Simulation summary

When hexagonal MoP (molybdenum phosphide) (P-6m2) (at 6 GPa) is calculated with PBE, the ρλ perpendicular to the c-axis is 12.37 10⁻¹⁶ Ω m² and the ρ × λ parallel to the c axis is 8.870 10⁻¹⁶ Ω m². We ran r2SCAN on Pt (+3% biaxial strain in the (001) plane) and found that its ρλ perpendicular to the c-axis is 3.809 10⁻¹⁶ Ω m², its ρ × λ parallel to the c axis is 3.737 10⁻¹⁶ Ω m², its strain-induced change in total energy is 12.82 meV/atom and its direction-averaged in-plane stress σip (positive for tension) is 4.145 GPa. We ran r2SCAN on rhombohedral SrGaH (strontium gallium hydride) (R-3m) and found that its ΔEf is -0.57 eV atom⁻¹. We ran r2SCAN on tetragonal PdAu3 intermetallic (I4/mmm) and found that its net magnetic moment μ is 0.00 μ_B/atom. We ran r2SCAN+rVV10 with independent particles and HSE06's gap, where absorption reaches 1 per μm on rhombohedral RbGeI3 (R3c) and found that its photon energy at which the absorption coefficient reaches 1 μm⁻¹ is 1.41 eV. When hexagonal SrPt3B2 (strontium platinum boride) (P6/mmm) is calculated with r2SCAN, the ΔEf is -0.54 eV atom⁻¹. We ran GW (G0W0@PBE) on ZnTe (zinc telluride) and found that its computed lowest direct band-gap energy E_dir is 2.281 eV. In the lab, ZnTe (F-43m) shows a band gap of 2.26 eV (298 K). We ran PBEsol on cubic BAs (F-43m) (+2.25% biaxial strain in the (001) plane, other dimensions held) and found that its mean nearest-neighbour (NN) spacing is 2.096 angstrom, its d_min(B–first shell) is 2.096 angstrom and its longest center-to-vertex distance in the B coordination polyhedron is 2.096 angstrom.